First-principles data

When TaFeIrGa (No. 216) is calculated with r2SCAN with spin–orbit coupling, the magnetic anisotropy constant is -3.47 MJ/m³ and the magnetic anisotropy energy is -1.2 meV per magnetic atom. When SnPb3Ge8 (No. 8) is calculated with HSE06 (remark: doubtful), the energy of mixing from SnGe2 and PbGe2 in the Imma structure is 8.653 meV/atom. We ran AFQMC on cohesion (against r2SCAN) on LiAlSe2 (Pna21) and found that its correction by AFQMC to the cohesive energy is 0.10 eV per atom. When YSb3S6 (No. 11) (start: HSE06) is calculated with GW (G₀W₀@HSE06), the computed band gap is 1.83 eV. We ran HSE06 on PtPd2Ag3 (P-3m1) and found that its formation energy is -0.06 eV per atom. When ZnRh3 (No. 139) is calculated with HISS, the volume is 13.4 Å³ per atom. When the TiB(101)/Cr5B3(112) interface is calculated with r2SCAN+rVV10, the work of separation is 5.99 J/m², the shortest distance across is 2.10 Å and the contact potential is -0.79 eV. When CuSO4 (No. 82) is calculated with MACE-MPA-0 (machine-learned potential) (remark: doubtful: it relaxed to a cell whose proportions differ from the given one's by over 8%), the formation energy is -1.23 eV per atom. Experimentally, CuSO4 (Pnma) has a formation enthalpy of -769.86 kJ/mol (298 K). We ran MACE-MPA-0 (machine-learned potential) on CoPd2Ni9 (No. 139) (I4/mmm site ordering, fraction of unlike pairs = 67%) and found that its bulk modulus is 203 GPa. We ran r2SCAN+U on Ni4FeO5 (No. 87) and found that its energy above competing phases is 35 meV/atom. When the TmIn3(110)/Sm2O2S(01-11) interface is calculated with r2SCAN+rVV10 (remark: this method failed a lab check: work of separation), the work of separation is 1.26 J/m². When Fm-3m Cu(100) on P4/mmm TiAl(110) is calculated with r2SCAN+rVV10, the work of separation is 3.16 J/m², the shortest distance across is 2.41 Å and the contact potential is 0.396 eV.